Compound & Space group & Method & Largest persistent d-electron local moment in the paramagnet [μB] & Largest unscreened (instantaneous) d-shell local moment [μB] \\
\hline
Hf$_2$MnIn$_2$S$_6$ & C2/m & PBEsol+DMFT & 4.730 & 4.759 \\